Task: estimate the r2SCAN+rVV10 result for Sm(OH)2Br (P2_1/m, monoclinic).
Answer: mh* (∥ a) 0.67 m0, mh* along b 2.2 m0 and out-of-plane hole effective mass (⊥ ab) 9.9 m0

Task: estimate the r2SCAN+rVV10 result for Li6I5Br (C2/m, monoclinic).
Answer: hole effective mass at 18 degrees from the direction perpendicular to the bc plane 0.69 m0, mh* along b 1.7 m0 and mh at 18° to [001] 1.8 m0

Task: estimate the r2SCAN+U result for MgMnV(PO4)2F2 (P-1, triclinic).
Answer: hole mass 15° off the a-axis 1.0 m0 and mh* along [1−1−1] 1.7 m0

Task: estimate the r²SCAN result for Ba3AgBiO6 (R-3c, rhombohedral).
Answer: ab-plane hole mass 6.7 m0 and effective hole mass along the crystallographic c axis 1.9 m0

Task: estimate the r²SCAN result for CsRb2AlF6 (R-3m, rhombohedral).
Answer: ab-plane hole mass 11 m0 and effective hole mass along the crystallographic c axis 46 m0

Q: What does r²SCAN give for Cs2RhU3O12 (R-3m)?
A: The ab-plane hole mass is 2.8 m0 and the effective hole mass along the crystallographic c axis is 10 m0.

Q: What does r2SCAN+rVV10 give for NdSmGeBr2 (P3m1, trigonal)?
A: The ab-plane hole mass is 0.80 m0 and the effective hole mass along the crystallographic c axis is 13 m0.

Q: What does r2SCAN+rVV10 give for CsTiCl5 (Imm2)?
A: The mh* (∥ a) is 2.1 m0, the mh* along b is 4.5 m0 and the effective hole mass along the crystallographic c axis is 11 m0.

Q: What does r2SCAN+rVV10 give for Tl2SrSiO4 (Pmn21)?
A: The mh* (∥ a) is 0.49 m0, the effective hole mass along the crystallographic c axis is 0.58 m0 and the mh* along b is 2.0 m0.

Task: estimate the r2SCAN+U+rVV10 result for HfTiCl6 (P-31c, trigonal).
Answer: ab-plane hole mass 16 m0

Q: What does r2SCAN+rVV10 give for C6H4Ag2AsNO6 (P2_1, monoclinic)?
A: The mh* along b is 0.79 m0 and the mh* (∥ a) is 2.1 m0.

Task: estimate the r²SCAN result for Sr3EuIrO6 (R-3c, rhombohedral).
Answer: ab-plane hole mass 3.5 m0 and effective hole mass along the crystallographic c axis 4.5 m0

Q: What does r2SCAN+rVV10 give for RbLi2ScCl6 (R-3, rhombohedral)?
A: The ab-plane hole mass is 2.5 m0.

Task: estimate the r2SCAN+rVV10 result for InVTe2O8 (P2_1/c, monoclinic).
Answer: hole mass 3° off the a-axis 5.5 m0, effective mass of holes at 3° to the ab-plane normal 7.7 m0 and mh* along b 10 m0

Task: estimate the r2SCAN+rVV10 result for MoO2IBr (Cc, monoclinic).
Answer: effective hole mass along the crystallographic c axis 0.56 m0, mh* (⊥ bc plane) 0.94 m0 and mh* along b 17 m0

Task: estimate the r2SCAN+rVV10 result for Cs2SeCl4 (I4/mmm, tetragonal).
Answer: ab-plane hole mass 20 m0

Q: What does r2SCAN+rVV10 give for BaSrSiSe4 (P2_1/m, monoclinic)?
A: The mh* along b is 0.26 m0, the hole effective mass at 3 degrees from the direction perpendicular to the bc plane is 4.3 m0 and the mh at 3° to [001] is 17 m0.

Task: estimate the r2SCAN+U+rVV10 result for LiCoBr3 (Ama2, orthorhombic).
Answer: mh* (∥ a) 1.0 m0, effective hole mass along the crystallographic c axis 3.2 m0 and mh* along b 19 m0

Q: What does r2SCAN+rVV10 give for Rb3La3USe8 (R-3m, rhombohedral)?
A: The ab-plane hole mass is 13 m0.

Task: estimate the r²SCAN result for rubidium cyanate (Ima2, orthorhombic).
Answer: effective hole mass along the crystallographic c axis 2.8 m0, mh* along b 2.9 m0 and mh* (∥ a) 39 m0

Task: estimate the r2SCAN+rVV10 result for C20H24Cd2Cl4N2O4 (P-1).
Answer: effective mass of holes at 14° to the b-axis 2.4 m0 and hole mass 5° off the a-axis 15 m0

Task: estimate the r²SCAN result for Na2SiP2 (Ibam, orthorhombic).
Answer: effective hole mass along the crystallographic c axis 0.68 m0, mh* (∥ a) 1.6 m0 and mh* along b 13 m0

Task: estimate the r²SCAN result for Ce3ONSe2 (C2/m, monoclinic).
Answer: mh* along b 19 m0 and hole effective mass at 20 degrees from the direction perpendicular to the bc plane 50 m0

Q: What does r2SCAN+rVV10 give for WMo2Te2Se4 (P3m1)?
A: The ab-plane hole mass is 0.75 m0.

Q: What does r²SCAN give for iron thiogallate (I-42m, tetragonal)?
A: The ab-plane hole mass is 9.1 m0 and the effective hole mass along the crystallographic c axis is 6.4 m0.

Q: What does r2SCAN+rVV10 give for Sr2BiInS5 (Cmc21)?
A: The mh* (∥ a) is 0.57 m0, the effective hole mass along the crystallographic c axis is 0.69 m0 and the mh* along b is 1.7 m0.

Task: estimate the r2SCAN+U result for CsU2(PO4)3 (P2_1/c, monoclinic).
Answer: mh* (∥ a) 16 m0

Task: estimate the r²SCAN result for AlTa2O6 (P4_2/mnm, tetragonal).
Answer: ab-plane hole mass 3.8 m0 and effective hole mass along the crystallographic c axis 1.3 m0

Q: What does r2SCAN+U give for CaMn2(P2O7)2 (P1)?
A: The effective hole mass 23° away from the [101] direction is 2.8 m0, the effective hole mass 11° away from the [10−1] direction is 5.2 m0 and the mh* (5° from b*) is 21 m0.

Q: What does r²SCAN give for Tl2Cu2ZrSe4 (C2/m, monoclinic)?
A: The mh* along b is 0.35 m0, the mh* (∥ a) is 1.4 m0 and the out-of-plane hole effective mass (⊥ ab) is 25 m0.

Q: What does r²SCAN give for AgPbSbS3 (P2_1/c, monoclinic)?
A: The hole mass 15° off the a-axis is 0.62 m0, the effective mass of holes at 15° to the ab-plane normal is 3.4 m0 and the mh* along b is 4.0 m0.

Q: What does r2SCAN+rVV10 give for AgIn3Se5 (P1, triclinic)?
A: The mh* (19° from b*) is 0.36 m0, the hole mass 9° off the a-axis is 0.85 m0 and the effective mass of holes at 17° to the ab-plane normal is 3.1 m0.